DFT results

InAs–GaAs alloy (47% GaAs) doped with Be to 10^19.2 cm⁻³, grown at 500 °C, anion share 0.8 and a hydrogen partial pressure of 10^−1 bar, with a post-growth anneal at 400 °C / our DFT code (r2SCAN) / log₁₀ of the free-hole density n_h in cm⁻³ 19.20 / E_A − E_V 0.0173 eV / log10 of the compensating charge concentration in cm⁻³ 13.14 / log10 of the solid solubility limit in atoms/cm³ 19.17 / μ − μ_sat 0.00849 eV
GaP, doped with 10^19.1 cm⁻³ Be, grown at 720 °C with anion share 0.5 / VASP (PBEsol with hybrid band edges) / log₁₀ of the free-hole density n_h in cm⁻³ 18.75 / E_A − E_V 0.0392 eV / μ − μ_sat 0.0109 eV
Ga-doped Ge (10^20 cm⁻³) grown at 850 °C / HSE (25% exact exchange in Si, 33% in Ge) defect energies with mass action / log₁₀ of the free-hole density n_h in cm⁻³ 20.00 / μ − μ_sat -0.469 eV
10^17.45 cm⁻³ Cd-doped InSe from growth at 650 °C and anion share 0.8 / HSE06 defect energies in mass action / log₁₀ of the free-hole density n_h in cm⁻³ 16.83 / log10 of the solid solubility limit in atoms/cm³ 17.38 / μ − μ_sat 0.0215 eV